Computed values

Hf$_5$ZrAs$_8$ in No. 82 by PET-OMAD-S (machine-learned potential) -> conventional cell volume 522.9 Å³, number of formula units Z 2, volume per atom 18.67 Å³
In3Sb2Te in P63/mmc by PET-MAD-S 1.6 (machine-learned potential) -> volume of the conventional unit cell 346.2 Å³, number of formula units Z 2
Sc$_3$V$_3$Tl$_2$C$_2$ in No. 115 by GGA-PBE -> unit cell volume 161.8 Å³, number of formula units Z 1, volume per atom 16.18 Å³
Ca$_2$InGaN$_2$ in No. 99 by MACE-MPA-0 (machine-learned potential) -> volume of the unit cell 104.0 Å³, number of formula units Z 1
NbPdAl in No. 107 by r²SCAN -> unit cell volume (6 atoms) 92.95 Å³
C$_{15}$H$_{21}$Br$_3$ in No. 146 by r2SCAN+rVV10 -> cell volume (hexagonal axes, 117 atoms) 1195 Å³
ZrAuGa$_2$ in No. 123 by GGA-PBEsol -> cell volume V (Z = 1) 68.37 Å³
RbPd$_3$Bi$_4$ in No. 164 by r²SCAN -> unit cell volume 222.8 Å³, number of atoms in the cell 8
ScGe2SbTe5 in P3m1 by DFT-LDA -> unit-cell volume (9 atoms) 244.9 Å³
α-Zn3P2 in P42/nmc by SevenNet-0 (machine-learned potential) -> unit cell volume 756.8 Å³, number of formula units Z 8, volume per atom 18.92 Å³
HfNbMo2N4 in P3m1 by r²SCAN -> cell volume 84.50 Å³, number of formula units Z 1
Ca10V6O25 in P-3 by r²SCAN -> volume of the conventional unit cell 562.9 Å³, number of atoms in the cell 41
RuIr in P-6m2 by r²SCAN -> unit cell volume (Z = 1) 27.86 Å³
Na$_5$H$_7$Se$_4$O$_{18}$ in No. 2 by r²SCAN -> unit cell volume (34 atoms) 396.2 Å³
AgBrCl in P21/m by r2SCAN+D3(BJ) -> unit cell volume (Z = 2) 154.0 Å³, volume per atom 25.66 Å³
Cu$_3$MoAsSe$_3$ in No. 8 by r²SCAN -> volume of the unit cell 343.7 Å³, number of formula units Z 2, volume per atom 21.48 Å³
GeSb$_2$Se$_4$ in No. 166 by r2SCAN+rVV10 -> unit cell volume (hexagonal axes, 21 atoms) 539.4 Å³
spinel CdIn$_2$Se$_4$ by HSE -> volume of the unit cell (56 atoms) 1494 Å³
GeSiS$_4$ in No. 82 by WC -> volume of the unit cell 271.7 Å³, number of formula units Z 2
Mo$_3$SSe$_2$Te$_3$ in No. 156 by rVV10 -> conventional cell volume 210.3 Å³, number of atoms in the cell 9, volume per atom 23.36 Å³
body-centered cubic K by PBEsol+SOC -> unit-cell volume (2 atoms) 141.6 Å³, volume per atom 70.81 Å³
HfMoSb$_4$ in No. 8 by r2SCANh -> unit cell volume 274.6 Å³, number of formula units Z 2
ZrTiVN$_4$ in No. 36 by r2SCAN+D3(BJ) -> unit cell volume 278.2 Å³, number of formula units Z 4, volume per atom 9.937 Å³
Hf$_3$C$_2$N in No. 164 by r²SCAN -> unit cell volume (Z = 1) 73.26 Å³